rev-vdW-DF2 run on Hg3(SO4)S2 (R3m) finished: formation energy with respect to competing phases = 28 meV/atom
r²SCAN+rVV10 run on GaAlF6 (Imma) finished: formation energy with respect to competing phases = 40 meV/atom
DFT (r2SCAN) run on CaCu3Na2O6 (P-1) finished: formation energy with respect to competing phases = 19 meV/atom
r²SCAN+rVV10 run on SrO (P63/mmc) finished: formation energy with respect to competing phases = 47 meV/atom
DFT (r2SCAN) run on LaMnNi4 (P6_3/mmc) finished: formation energy with respect to competing phases = 40 meV/atom, total density of states (TDOS) at EF = 0.66 per eV per atom
DFT (r2SCAN) run on AlBe3C2 (P6_3/mmc) finished: formation energy with respect to competing phases = 31 meV/atom
r²SCAN+rVV10 run on AgFRaTe (P4/nmm) finished: formation energy with respect to competing phases = -56 meV/atom
r²SCAN+rVV10 run on CrBrCl (Pmn21) finished: formation energy with respect to competing phases = 16 meV/atom
DFT (PBE) run on IrSnTi (F-43m) finished: formation energy with respect to competing phases = 11 meV/atom
DFT (r2SCAN) run on MgSn2F6 (P21/c) finished: formation energy with respect to competing phases = 27 meV/atom
r²SCAN+D4 run on AsAuTe (P2_12_12_1) finished: formation energy with respect to competing phases = 23 meV/atom
r²SCAN+rVV10 run on O7Se2Tl4 (Cm) finished: formation energy with respect to competing phases = 1 meV/atom